DFT results

Task: estimate the r2SCAN result for BaGe4O9 in Pca21.
Answer: unit cell volume 749.3 Å³ and number of atoms in the cell 56

Task: estimate the r2SCAN+U+rVV10 result for monoclinic Fe2Cl3 in Cm.
Answer: volume of the unit cell (Z = 2) 213.2 Å³

Task: estimate the PBEsol result for monoclinic Bi3Ag4Li2Rb6Sb in Cm.
Answer: unit cell volume (Z = 2) 1113 Å³

Task: estimate the r2SCAN+D3(BJ) result for 2H-NbSe2 in P63/mmc.
Answer: cell volume (Z = 2) 133.7 Å³